Simulation summary

Compound & Space group & Functional & Shear modulus μ [GPa] & Young's modulus [GPa] \\
\hline
Ti3Ga & Pm-3m & r2SCAN & 72 & 180 \\